DFT results

FrKI2 in R-3m, No. 166 by GGA-PBEsol -> cell volume (hexagonal axes) 604.8 Å³, number of formula units Z 3, volume per atom 50.40 Å³
SiP2O7 in R-3, No. 148 by r2SCAN meta-GGA -> unit-cell volume (hexagonal axes) 348.0 Å³, number of atoms in the cell 30
Sc6RhSn2 in P-62m, No. 189 by r2SCAN meta-GGA -> cell volume (9 atoms) 202.0 Å³
fcc Ru by r²SCAN+rVV10 -> volume of the unit cell 53.95 Å³, number of atoms in the cell 4
Tl3AsSe3 in R3m, No. 160 by RPBE (remark: it relaxed far from the starting structure) -> unit cell volume (hexagonal axes, 21 atoms) 863.7 Å³
WMoS2Te2 in Cm, No. 8 by rev-vdW-DF2 -> cell volume 267.5 Å³, number of formula units Z 2
Na2Hf(BO3)2 in R-3, No. 148 by r2SCAN meta-GGA -> volume of the conventional unit cell (hexagonal axes, Z = 3) 366.3 Å³, volume per atom 11.10 Å³
Pb2SnSSe2 in Immm by GGA-PBE -> unit cell volume (12 atoms) 344.5 Å³
UPTe in I4/mmm, No. 139 by DFT-LDA -> unit cell volume (12 atoms) 260.7 Å³, volume per atom 21.73 Å³
TaNbBi2O10 in Amm2, No. 38 by HSE06 hybrid DFT -> cell volume (28 atoms) 503.6 Å³, volume per atom 17.99 Å³
CaGeS2O8 in R-3m by r2SCAN meta-GGA -> volume of the conventional unit cell (hexagonal axes) 435.5 Å³, number of formula units Z 3
GeO2 in Pbcn by HSE06 hybrid DFT -> unit cell volume (36 atoms) 331.6 Å³, volume per atom 9.210 Å³
LuGaF6 in R-3 by r2SCAN meta-GGA -> cell volume (hexagonal axes, Z = 3) 349.2 Å³, volume per atom 14.55 Å³
Y6CoAs2 in Imm2, No. 44 by r2SCAN meta-GGA -> volume of the conventional unit cell (Z = 4) 891.7 Å³
Pt6Cu3AlIn2 in C2/m, No. 12 by GGA-PBEsol -> unit cell volume (Z = 2) 352.1 Å³
ZrGe2S5Te in Cm, No. 8 by r²SCAN+rVV10 -> volume of the conventional unit cell (Z = 2) 422.6 Å³